Calculated properties

r2SCAN meta-GGA gives CoNi2Pt (I4/mmm, no. 139) a field gradient's asymmetry (Co) of 0.00, a field gradient Vzz (Ni) of -2.42 ×10²¹ V/m² and a field gradient's asymmetry (Ni) of 0.00.
r²SCAN+rVV10 gives Cs2CuPS4 (Fddd) an electron density of states mass of 0.81 m_e, an effective density of conduction states at 300 K of 1.8e+19 per cm³, a distance to the next conduction band of 0.41 eV, a hole mass of 2.8 m_e, a hole density of states mass of 4.1 m_e and an effective density of valence states at 300 K of 2.1e+20 per cm³.
r2SCAN meta-GGA gives TlSr2ScO5 (Ima2) an energy above hull of 0.0 meV/atom, a cohesive energy of 5.32 eV/atom, a density of 6.05 g/cm³ and a formation energy with spin-orbit coupling of -2.661 eV/atom.
r²SCAN with HSE06 band edges gives a Si-on-N substitution in rhombohedral beta-copper(I) thiocyanate (at the chemical potentials of the host's decomposition phases) a formation energy with Fermi level in mid gap of 5.82 eV.